Q: What does PET-OMat-S (machine-learned potential) give for PdCoNi2 (space group F-43m)?
A: The unit-cell volume is 195.2 Å³ and the number of atoms in the cell is 16.

Task: estimate the r²SCAN result for KGdRu3GeSi2 (space group P4/nmm).
Answer: unit-cell volume 351.8 Å³ and number of formula units Z 2

Q: What does MACE-MPA-0 (machine-learned potential) give for Ca3Fe2O5Cl2 (space group #139)?
A: The unit-cell volume (Z = 2) is 355.1 Å³.

Task: estimate the PET-MAD-S 1.6 (machine-learned potential) result for Ti2PdZn (space group #139).
Answer: unit-cell volume (Z = 2) 122.0 Å³ and volume per atom 15.26 Å³

Q: What does r²SCAN give for Mo9NiSi6 (space group #121)?
A: The unit-cell volume is 445.8 Å³, the number of formula units Z is 2 and the volume per atom is 13.93 Å³.

Task: estimate the SevenNet-0 (machine-learned potential) result for Li2ScAlO4 (space group P-3m1).
Answer: unit-cell volume (Z = 1) 91.38 Å³

Task: estimate the r2SCAN+rVV10 result for C9H10Br2N2O3 (space group P-1).
Answer: unit-cell volume 567.8 Å³ and number of formula units Z 2

Q: What does r²SCAN give for Ti2SnO6 (space group P-31m)?
A: The unit-cell volume is 96.79 Å³, the number of atoms in the cell is 9 and the volume per atom is 10.75 Å³.